DFT results

At the PBEsol, harmonic level, tetragonal Li3UO4 in I4/mmm, #139 shows a harmonic ZPVE at the GGA-PBEsol level of 58.0 meV/atom, a vibrational entropy at 298 K (PBEsol) of 168.0 J/(mol K) and a harmonic Cv(298 K) from PBEsol of 162.4 J/(mol K).
At the PBEsol, harmonic level, tetragonal ordered Cs0.5Li1.5CdSe2 in I-4m2, #119 shows a harmonic ZPVE at the GGA-PBEsol level of 30.0 meV/atom and a vibrational entropy at 298 K (PBEsol) of 189.5 J/(mol K).